Task: estimate the r2SCAN result for BaNi$_2$Cu$_2$Au$_2$ZnSn$_2$ (Imm2).
Answer: magnetic moment 0.00 μB/formula unit

Task: estimate the LDA+U result for CoNb$_2$O$_6$ (P4$_2$/mnm) (remark: other calculations of this phase find no net moment).
Answer: magnetic moment 3.00 μB/formula unit

Q: What does r2SCAN+rVV10 give for BaZr4Te8 (P-3m1)?
A: The magnetic moment is 0.00 μB/formula unit.

Task: estimate the r2SCAN+rVV10 result for CuH$_2$P$_2$O$_7$ (C2/c).
Answer: magnetic moment 0.00 μB/formula unit

Q: What does r2SCAN give for Sr2MnO3 (Immm)?
A: The magnetic moment is 3.50 μB/formula unit.

Task: estimate the r2SCANh result for Zn8Si8Sb3As12P (C2).
Answer: magnetic moment 0.00 μB/formula unit

Task: estimate the r2SCAN result for LaYTe$_3$ (Pnma).
Answer: magnetic moment 0.00 μB/formula unit

Task: estimate the HSE06 result for MnRh2Pb4 (P4/mmm) (remark: not the ground state).
Answer: magnetic moment 0.00 μB/formula unit

Task: estimate the r2SCAN result for Rb2InFeF6 (Fm-3m).
Answer: magnetic moment 0.01 μB/formula unit

Task: estimate the r2SCAN result for Gd$_2$FeAl$_3$ (R-3m).
Answer: magnetic moment 12.67 μB/formula unit

Q: What does r2SCAN give for Ni$_3$Ta$_7$O$_{20}$ (Cmm2) (remark: the magnetic order is undecided)?
A: The magnetic moment is 5.00 μB/formula unit.

Task: estimate the r2SCAN+rVV10 result for HgTe (P2/c).
Answer: magnetic moment 0.00 μB/formula unit